Computed values

DFT-r2SCAN run on MoB-type tungsten monoboride finished: root-mean-square displacement of W along one axis at 0 K = 0.025 Å, root-mean-square displacement of B along one axis at 0 K = 0.053 Å